DFT results

[HSE] defect chalcopyrite CdIn2Te4: theoretical VBM–CBM gap = 1.69 eV; vs lab value: band gap 1.15 eV (indirect)
[HSE] Ba2 In1 Sb1 Te5 (Pnma, no. 62): theoretical VBM–CBM gap = 1.23 eV
[HSE] Ag2 Ge1 S2 Te1 (Cmc2_1, no. 36), constrained to the Ag2SnS2Te lattice: theoretical VBM–CBM gap = 1.34 eV
[HSE] MgMnCl6 (C2): theoretical VBM–CBM gap = 2.05 eV
[r²SCAN+U] Sr3Fe2GeO9 (P-3m1): theoretical VBM–CBM gap = 0.00 eV
[HSE] C2H6N4S2 (C2/c, no. 15): theoretical VBM–CBM gap = 4.69 eV
[HSE] Pd4 Pt1 Rh1 (C2/m, no. 12): theoretical VBM–CBM gap = 0.00 eV
[HSE] Rb3YPu2S6 (C2/m): theoretical VBM–CBM gap = 2.65 eV
[r²SCAN] Ba2AsBr (R-3m): theoretical VBM–CBM gap = 1.46 eV
[GGA-PBEsol] KTlSeS (Ima2): theoretical VBM–CBM gap = 1.24 eV
[rSCAN] Ag1 Li1 Se1 (Cmme, no. 67), constrained to the LiAgS lattice: theoretical VBM–CBM gap = 1.73 eV
[DD-RSH-CAM] Bi1 Cs1 O5 Sr2 (Immm, no. 71), constrained to the RbSr2BiO5 lattice: theoretical VBM–CBM gap = 4.23 eV
[r²SCAN] δ-Ti3Hg (Pm-3m, no. 221): theoretical VBM–CBM gap = 0.00 eV
[GGA-PBEsol] Cu3 Pt1 (P4/nmm, no. 129): theoretical VBM–CBM gap = 0.00 eV; vs lab value: Cu3 Pt1 (disordered fcc (A1), Fm-3m): band gap 0 eV (metallic, no gap)
[GW (G0W0 from r²SCAN)] greenockite (CdS): theoretical VBM–CBM gap = 2.43 eV; vs lab value: band gap 2.4 eV (295 K)
[HSE] Ca1 Ni1 Sn1 (C2/m, no. 12): theoretical VBM–CBM gap = 0.00 eV